Simulation summary

crystal  space group  theory  result
PtIrSi  F-43m  PET-OMAD-S (machine-learned potential)  lowest optical phonon frequency at Γ (imaginary shown as negative) 185.6 cm-1; average linear CTE at 300 K 7.843 10⁻⁶/K; overall Grueneisen parameter (T = 300 K) 2.265; constant-pressure heat capacity (Cp) at 300 K 68.37 J/(mol K); entropy at 298.15 K 89.25 J/(mol K)
MgHf2Sn  P4/mmm  PBEsol  lowest optical phonon frequency at Γ (imaginary shown as negative) 123.4 cm-1; average linear CTE at 300 K 10.20 10⁻⁶/K; overall Grueneisen parameter (T = 300 K) 1.545; constant-pressure heat capacity (Cp) at 300 K 98.64 J/(mol K); entropy at 298.15 K 151.84 J/(mol K)
Mg3RhCd2  P4/mmm  PBEsol  lowest optical phonon frequency at Γ (imaginary shown as negative) 69.48 cm-1; average linear CTE at 300 K 19.24 10⁻⁶/K; overall Grueneisen parameter (T = 300 K) 1.792; constant-pressure heat capacity (Cp) at 300 K 146.40 J/(mol K); entropy at 298.15 K 215.28 J/(mol K)
LiAg2Ge  Fm-3m  PET-OMAD-S (machine-learned potential)  lowest optical phonon frequency at Γ (imaginary shown as negative) 90.43 cm-1; average linear CTE at 300 K 25.68 10⁻⁶/K; overall Grueneisen parameter (T = 300 K) 2.389; constant-pressure heat capacity (Cp) at 300 K 98.76 J/(mol K); entropy at 298.15 K 158.60 J/(mol K)
Ga5As4Sb  I-4m2  PBEsol  lowest optical phonon frequency at Γ (imaginary shown as negative) 43.65 cm-1; average linear CTE at 300 K 5.524 10⁻⁶/K; overall Grueneisen parameter (T = 300 K) 0.657; constant-pressure heat capacity (Cp) at 300 K 234.6 J/(mol K); entropy at 298.15 K 350.2 J/(mol K)
TiTaN2  P-3m1  PBEsol  lowest optical phonon frequency at Γ (imaginary shown as negative) 194.8 cm-1; average linear CTE at 300 K 6.385 10⁻⁶/K; basal-plane linear expansion coefficient α_⊥ at 300 K 8.727 10⁻⁶/K; α_c at 300 K 1.700 10⁻⁶/K; overall Grueneisen parameter (T = 300 K) 1.855; constant-pressure heat capacity (Cp) at 300 K 78.96 J/(mol K)
Ca2PtAu  Fm-3m  PBEsol  lowest optical phonon frequency at Γ (imaginary shown as negative) 53.44 cm-1; average linear CTE at 300 K 18.15 10⁻⁶/K; overall Grueneisen parameter (T = 300 K) 1.973; constant-pressure heat capacity (Cp) at 300 K 100.72 J/(mol K); entropy at 298.15 K 180.76 J/(mol K)
CdB2GeO6  R-3  PET-OMAD-S (machine-learned potential)  lowest optical phonon frequency at Γ (imaginary shown as negative) 134.9 cm-1; average linear CTE at 300 K 5.908 10⁻⁶/K; overall Grueneisen parameter (T = 300 K) 0.942; constant-pressure heat capacity (Cp) at 300 K 158.8 J/(mol K); entropy at 298.15 K 148.8 J/(mol K)
WRh  P4/mmm  r²SCAN  lowest optical phonon frequency at Γ (imaginary shown as negative) 137.2 cm-1; average linear CTE at 300 K 6.504 10⁻⁶/K; basal-plane linear expansion coefficient α_⊥ at 300 K 5.520 10⁻⁶/K; α_c at 300 K 8.474 10⁻⁶/K; overall Grueneisen parameter (T = 300 K) 2.276; constant-pressure heat capacity (Cp) at 300 K 48.72 J/(mol K)
NbW  P4/nmm  PBEsol  lowest optical phonon frequency at Γ (imaginary shown as negative) 134.0 cm-1; average linear CTE at 300 K 5.388 10⁻⁶/K; overall Grueneisen parameter (T = 300 K) 1.663; constant-pressure heat capacity (Cp) at 300 K 48.10 J/(mol K); entropy at 298.15 K 62.90 J/(mol K)
TaZrB4  P6/mmm  r²SCAN  lowest optical phonon frequency at Γ (imaginary shown as negative) 170.9 cm-1; average linear CTE at 300 K 5.302 10⁻⁶/K; basal-plane linear expansion coefficient α_⊥ at 300 K 3.840 10⁻⁶/K; α_c at 300 K 8.224 10⁻⁶/K; overall Grueneisen parameter (T = 300 K) 1.571; constant-pressure heat capacity (Cp) at 300 K 98.70 J/(mol K)
VAl  Cmmm  PBEsol  lowest optical phonon frequency at Γ (imaginary shown as negative) 215.0 cm-1; average linear CTE at 300 K 8.915 10⁻⁶/K; overall Grueneisen parameter (T = 300 K) 1.542; constant-pressure heat capacity (Cp) at 300 K 45.00 J/(mol K); entropy at 298.15 K 45.52 J/(mol K)
InNiBi  F-43m  PBEsol  lowest optical phonon frequency at Γ (imaginary shown as negative) 119.1 cm-1; average linear CTE at 300 K 16.00 10⁻⁶/K; overall Grueneisen parameter (T = 300 K) 2.109; constant-pressure heat capacity (Cp) at 300 K 76.14 J/(mol K); entropy at 298.15 K 131.13 J/(mol K)
Mg2SSe  R-3m  r²SCAN  lowest optical phonon frequency at Γ (imaginary shown as negative) 137.5 cm-1; average linear CTE at 300 K 15.94 10⁻⁶/K; basal-plane linear expansion coefficient α_⊥ at 300 K 16.07 10⁻⁶/K; α_c at 300 K 15.67 10⁻⁶/K; overall Grueneisen parameter (T = 300 K) 1.738; constant-pressure heat capacity (Cp) at 300 K 94.44 J/(mol K)
Ga3AlP2As2  Cmm2  r²SCAN  lowest optical phonon frequency at Γ (imaginary shown as negative) 94.03 cm-1; average linear CTE at 300 K 4.841 10⁻⁶/K; overall Grueneisen parameter (T = 300 K) 0.689; constant-pressure heat capacity (Cp) at 300 K 177.76 J/(mol K); entropy at 298.15 K 220.32 J/(mol K)
Mo2IrNi  Pmmm  r²SCAN  lowest optical phonon frequency at Γ (imaginary shown as negative) 128.8 cm-1; average linear CTE at 300 K 7.166 10⁻⁶/K; overall Grueneisen parameter (T = 300 K) 2.206; constant-pressure heat capacity (Cp) at 300 K 97.36 J/(mol K); entropy at 298.15 K 128.40 J/(mol K)